| compound | symmetry | system | functional | result |
|---|---|---|---|---|
| Cs2Cd3Te4 | Pnma | - | r2SCAN+rVV10 | net magnetization 0.00 μB per atom |
| (110)-oriented Ru3Sn7 surface | Im-3m | Ru termination above Sn | r²SCAN | E_vac − E_F 4.34 eV |
| 4H-silicon carbide | - | chlorine–boron complex (ClC–BSi) | HSE06 | binding energy of the complex (B_Si^- + Cl_C^3+ ⇌ (B_Si-Cl_C)^2+, > 0 is attractive) 2.99 eV; binding energy of the complex (B_Si^- + Cl_C^2+ ⇌ (B_Si-Cl_C)^+, > 0 is attractive) 2.56 eV; binding energy of the complex (B_Si^- + Cl_C^+ ⇌ (B_Si-Cl_C)^0, > 0 is attractive) 2.18 eV; binding energy of the complex (B_Si^- + Cl_C^0 ⇌ (B_Si-Cl_C)^-, > 0 is attractive) 1.64 eV |
| Mg3ZnS2Te2 | R3m | - | HSE06 | computed E_gap 2.30 eV |